Computed values

crystal	space group	functional	result
C$_{14}$H$_{13}$N$_5$O$_5$S	#2	r2SCAN+rVV10	electron effective mass at 5° from the b axis 19 m_0; CB effective mass m$_e$* at 16° from the a* direction 44 m_0
LiMn$_2$(PO$_4$)$_2$·2H$_2$O	#1	r2SCAN+U	electron effective mass along a 3.5 m_0
RbPt$_2$O$_3$ (rubidium platinum oxide)	#166	DFT (r2SCAN)	effective mass of conduction electrons within the a–b plane 2.5 m_0; electron effective mass m$_e$* along the c direction 4.4 m_0
MoSb4O12	I4/mmm	r2SCAN+U	effective mass of conduction electrons within the a–b plane 0.51 m_0; electron effective mass m$_e$* along the c direction 0.43 m_0
Ba3VS5	Pnma	r2SCAN+rVV10	electron effective mass m$_e$* along the b direction 12 m_0; electron effective mass m$_e$* along the c direction 14 m_0; electron effective mass along a 28 m_0
Pu$_2$Ti$_2$O$_7$ (plutonium titanium oxide)	#12	DFT (r2SCAN)	electron effective mass at 10° from [101] 3.9 m_0; electron effective mass m$_e$* along the b direction 6.7 m_0; electron effective mass at 8° from [10−1] 22 m_0
UH4I5	I4	r2SCAN+rVV10	effective mass of conduction electrons within the a–b plane 20 m_0; electron effective mass m$_e$* along the c direction 1.9 m_0
KSb$_2$ (potassium antimonide)	#12	r2SCAN+rVV10	electron effective mass m$_e$* along the b direction 0.083 m_0; CB effective mass m$_e$* at 2° from the a* direction 0.29 m_0; electron effective mass at 2° from the c axis 1.2 m_0
TlF$_4$ (thallium fluoride)	#12	r2SCAN+rVV10	electron effective mass at 15° from the c axis 1.1 m_0; electron effective mass perpendicular to that direction 0.64 m_0
magnesium tungsten oxide	#13	DFT (r2SCAN)	electron effective mass at 11° from the c axis 1.7 m_0; electron effective mass m$_e$* along the b direction 2.6 m_0; CB effective mass m$_e$* at 11° from the a* direction 3.0 m_0
Ba$_2$YGaS$_5$ (barium yttrium gallium sulfide)	#2	r2SCAN+rVV10	electron effective mass at 2° from the b axis 0.37 m_0; CB effective mass m$_e$* at 9° from the a* direction 0.65 m_0; electron effective mass in a direction tilted 10 degrees from the perpendicular to the ab plane 1.2 m_0
Ba2ScO3Br	P4/nmm	DFT (r2SCAN)	effective mass of conduction electrons within the a–b plane 0.56 m_0; electron effective mass m$_e$* along the c direction 3.4 m_0
K7O2Br3	I4/mmm	r2SCAN+rVV10	effective mass of conduction electrons within the a–b plane 0.41 m_0; electron effective mass m$_e$* along the c direction 0.47 m_0
NaTlSiF6	P312	DFT (r2SCAN)	effective mass of conduction electrons within the a–b plane 0.89 m_0; electron effective mass m$_e$* along the c direction 1.4 m_0
Tl$_2$HgVCl$_6$ (thallium mercury vanadium chloride)	#87	r2SCAN+U+rVV10	effective mass of conduction electrons within the a–b plane 0.70 m_0; electron effective mass m$_e$* along the c direction 0.76 m_0
Sr$_2$PbCl$_6$ (strontium lead chloride)	#136	r2SCAN+rVV10	effective mass of conduction electrons within the a–b plane 4.0 m_0; electron effective mass m$_e$* along the c direction 17 m_0
lithium scandium pyrophosphate	#4	DFT (r2SCAN)	electron effective mass m$_e$* along the b direction 4.7 m_0; electron effective mass along [101] 5.6 m_0; electron effective mass at 20° from [10−1] 7.2 m_0
C$_9$H$_{11}$Cl$_3$N$_6$Pt	#11	r2SCAN+rVV10	electron effective mass m$_e$* along the b direction 21 m_0; electron effective mass at 20° from the a axis 48 m_0
LiPbP$_3$O$_9$	#2	DFT (r2SCAN)	electron effective mass at 11° from the c axis 0.80 m_0; CB effective mass m$_e$* at 4° from the a* direction 1.1 m_0; electron effective mass at 6° from the b axis 7.4 m_0
C$_9$H$_{13}$Cl$_3$N$_2$O	#2	r2SCAN+rVV10	electron effective mass at 5° from [1−11] 11 m_0; electron effective mass at 29° from the normal to the ac plane 17 m_0
C$_{16}$H$_{16}$	#14	r2SCAN+rVV10	electron effective mass m$_e$* along the b direction 1.3 m_0; electron effective mass m$_e$* along the c direction 2.0 m_0; effective mass of electrons normal to the (100) plane 3.8 m_0
C$_7$H$_5$MnNO$_5$	#14	r2SCAN+rVV10	CB effective mass m$_e$* at 2° from the a* direction 6.2 m_0; electron effective mass at 2° from the c axis 9.8 m_0
RbAg2HfF8	C2/m	DFT (r2SCAN)	electron effective mass at 17° from [101] 7.6 m_0; electron effective mass m$_e$* along the b direction 19 m_0; electron effective mass at 16° from [10−1] 42 m_0
CuCo(PO$_4$)$_2$	#11	r2SCAN+U	electron effective mass m$_e$* along the b direction 0.39 m_0; electron effective mass at 10° from [101] 7.6 m_0
Sr$_6$MgW$_4$O$_{18}$ (strontium magnesium tungsten oxide)	#1	r2SCAN+U	electron effective mass at 4° from the b axis 14 m_0; electron effective mass at 7° from the a axis 21 m_0
CsNa$_2$CrS$_4$ (cesium sodium chromium sulfide)	#121	r2SCAN+rVV10	effective mass of conduction electrons within the a–b plane 1.8 m_0; electron effective mass m$_e$* along the c direction 2.4 m_0
RbGaMo$_2$O$_8$ (rubidium gallium molybdenum oxide)	#164	DFT (r2SCAN)	effective mass of conduction electrons within the a–b plane 3.0 m_0; electron effective mass m$_e$* along the c direction 20 m_0
C$_5$H$_3$BrOS	#14	r2SCAN+rVV10	electron effective mass in a direction tilted 8 degrees from the perpendicular to the ab plane 6.5 m_0; electron effective mass at 8° from the a axis 9.5 m_0; electron effective mass m$_e$* along the b direction 9.5 m_0
orthorhombic copper(II) tantalate	-	DFT (r2SCAN)	electron effective mass along a 0.81 m_0; electron effective mass m$_e$* along the c direction 1.3 m_0; electron effective mass m$_e$* along the b direction 2.4 m_0
Na$_3$HoEr$_2$Te$_6$ (sodium holmium erbium telluride)	#12	r2SCAN+rVV10	electron effective mass m$_e$* along the b direction 0.39 m_0; electron effective mass along a 0.39 m_0; out-of-plane (⊥ ab) electron effective mass m* 0.64 m_0
Sr2YMn2AlO7	#46	r2SCAN+U	electron effective mass m$_e$* along the c direction 0.51 m_0; electron effective mass m$_e$* along the b direction 0.54 m_0; electron effective mass along a 0.85 m_0
RbPbPrBr$_6$ (rubidium lead praseodymium bromide)	#163	r2SCAN+rVV10	effective mass of conduction electrons within the a–b plane 12 m_0; electron effective mass m$_e$* along the c direction 37 m_0